Calculated properties

Within r²SCAN, a randomly substituted solid solution of LiNb$_{x}$Ta$_{1-x}$O$_{3}$ (x = 0.5) (R3c) is found to have a mixing energy of 1.3 meV atom⁻¹, an interaction parameter Ω of 0.026 eV per shared site, a mass per unit volume of 6.04 g/cm³ and a relative volume deviation from Vegard's law of 0.0 %.
the LaIr$_{5}$–AlGaN$_{2}$ (0001) interface was studied in r2SCAN with HSE06 band edges (remark: this method failed its lab check), where its electron injection barrier equals 2.12 eV and its hole injection barrier equals 2.06 eV.